First-principles data

[r²SCAN] Cu2GaAl3 (P-4m2): average volume per atom = 15.7 Å3/atom
[rev-vdW-DF2] tetragonal CaZr₂Pd₂ (I4/mmm, No. 139): average volume per atom = 23.0 Å3/atom
[r²SCAN] SrCa2F6 (P-31m), -0.8% biaxial strain in the (0001) plane: average volume per atom = 16.8 Å3/atom
[r²SCAN] ZnSiSb2 (Pna21): average volume per atom = 27.6 Å3/atom